First-principles data

Task: estimate the DFT-LDA result for B2NSb (P-6m2).
Answer: unit cell volume (4 atoms) 57.93 Å³

Q: What does GGA-PBE give for CuH2AsO4 (Pna21)?
A: The unit cell volume is 415.2 Å³, the number of atoms in the cell is 32 and the volume per atom is 12.97 Å³.

Task: estimate the GGA-PBE result for defect chalcopyrite cadmium gallium telluride.
Answer: cell volume V 474.9 Å³, number of atoms in the cell 14 and volume per atom 33.92 Å³

Q: What does r²SCAN give for LiSi7B6 (Cmce)?
A: The cell volume V is 1543 Å³, the number of atoms in the cell is 112 and the volume per atom is 13.78 Å³.

Q: What does r²SCAN give for ErCu4Ge2 (P42/mnm)?
A: The cell volume V (14 atoms) is 208.0 Å³.

Q: What does r²SCAN give for LuPaRh2 (P21/c)?
A: The unit-cell volume (16 atoms) is 324.6 Å³.

Q: What does r2SCAN0 give for Heusler Ni2MnSn?
A: The cell volume V (Z = 4) is 219.2 Å³.

Q: What does rVV10 give for GeO (germanium monoxide) (P4/nmm) (remark: doubtful)?
A: The cell volume is 59.97 Å³, the number of atoms in the cell is 4 and the volume per atom is 14.99 Å³.

Task: estimate the r2SCAN+rVV10 result for NaTh3PSe5 (Pmn21).
Answer: conventional cell volume (20 atoms) 517.2 Å³ and volume per atom 25.86 Å³

Task: estimate the GGA-PBEsol result for HgSbAs (P3m1).
Answer: unit cell volume (3 atoms) 74.86 Å³

Q: What does PET-OMat-S (machine-learned potential) give for SrPb4Te2Se3 (Cm)?
A: The unit cell volume (Z = 2) is 652.3 Å³.

Q: What does r2SCAN+rVV10 give for RbCeSe2 (R-3m)?
A: The unit-cell volume (hexagonal axes, 12 atoms) is 394.9 Å³.

Task: estimate the GGA-PBE result for V2GeSn (P3m1).
Answer: unit cell volume (4 atoms) 78.22 Å³ and volume per atom 19.56 Å³

Task: estimate the r2SCAN+rVV10 result for TaNb4MoPt2 (P-4m2).
Answer: unit cell volume (8 atoms) 134.6 Å³ and volume per atom 16.83 Å³

Task: estimate the r2SCANh result for Ba2PrNbO6 (P21/c).
Answer: cell volume V (20 atoms) 319.2 Å³

Q: What does GGA-PBE give for Cs2KCl (I-42d)?
A: The volume of the conventional unit cell is 1366 Å³ and the number of formula units Z is 4.

Task: estimate the r2SCAN+rVV10 result for PbO (lead(II) oxide) (P63mc).
Answer: conventional cell volume (Z = 2) 84.44 Å³

Task: estimate the r²SCAN result for Pb2ZnTeO6 (C2/m).
Answer: conventional cell volume (Z = 2) 257.6 Å³ and volume per atom 12.88 Å³

Task: estimate the GGA-PBE result for AlZrTaC3 (C2).
Answer: unit cell volume (12 atoms) 137.3 Å³

Task: estimate the r²SCAN result for YSbS (P4/nmm).
Answer: unit cell volume (Z = 2) 143.5 Å³

Task: estimate the r2SCAN+U result for Cs2NiCoO4 (C2).
Answer: volume of the unit cell (32 atoms) 578.9 Å³

Q: What does GGA-PBEsol give for TaMoPt2 (Pmmm)?
A: The volume of the conventional unit cell (Z = 1) is 61.56 Å³.

Q: What does PET-MAD-S 1.6 (machine-learned potential) give for BiVO4 (bismuth vanadate) (Cmcm)?
A: The conventional cell volume is 386.4 Å³ and the number of formula units Z is 4.

Q: What does r2SCAN+rVV10 give for C9H8S3 (P212121)?
A: The unit-cell volume (80 atoms) is 896.8 Å³.